DFT results

With DFT (r2SCAN), we obtain for monoclinic Cu₂Se₃S (space group Pm) (remark: metallic, and in good metals electrons carry most of the heat) a B/G of 2.64, a longitudinal wave speed cL of 4.40 km/s, a shear wave velocity of 2.21 km/s, an average acoustic velocity of 2.47 km/s, a TD of 277 K and an amorphous limit of the lattice thermal conductivity of 0.69 W/m-K.